Within r2SCAN meta-GGA, double perovskite La2MgRuO6 is found to have a shear modulus of elasticity of 60 GPa and a tensile modulus of 161 GPa.

Within r2SCAN+U, SrMn(PO4)2 (No. 2) is found to have an electron DOS mass m_de of 8.5 m_0, a N_c at 300 K of 6.2e+20 cm⁻³, an energy of the next same-spin conduction band above the lowest conduction band of 0.06 eV, a ΔE from CBM to opposite-spin CBM of 1.42 eV, a valence-band hole effective mass of 4.4 m_0 and a hole density-of-states effective mass of 4.9 m_0.

Rh2In3 (No. 164) (pressure: 8 GPa) was studied in HSE03, where its lowest q = 0 optical phonon frequency ν_opt (minus sign if imaginary) equals 114.8 cm-1.

Ba2InO3F (P4/nmm) was studied in r2SCAN meta-GGA, where its Ba-projected mean phonon frequency equals 101 cm-1, its In-projected mean phonon frequency equals 184 cm-1, its O-projected mean phonon frequency equals 340 cm-1 and its F-projected mean phonon frequency equals 155 cm-1.

Within r2SCAN meta-GGA, GdTiO3 (Pnma) is found to have a bulk modulus of 193 GPa.

A Mg atom occupying an In lattice site (MgIn) in InNbO4 (No. 13) was studied in r2SCAN with HSE06 band edges, where its number of unpaired spins in charge state +1 equals 0.00, its number of unpaired spins in charge state 0 equals 1 and its number of unpaired spins in charge state -1 equals 0.00.

Within r2SCAN meta-GGA, SrY2O4 (Pnma) (at 300 K) is found to have a phononic part of the thermal conductivity for heat flow along the crystallographic a axis of 3.1 W/(m K), a b-axis lattice thermal conductivity of 7.2 W/(m K) and a phonon thermal conductivity parallel to c of 2.9 W/(m K). In experiments on it, the thermal conductivity is 7.6 W/(m K) (polycrystal, 300 K, 98.8% dense, laser flash).

Within r2SCAN meta-GGA, SrPt3P (No. 63) is found to have a real part ε_1 of the complex permittivity for 633 nm light of 6.2 and an imaginary part of the dielectric constant at a wavelength of 633 nm of 20.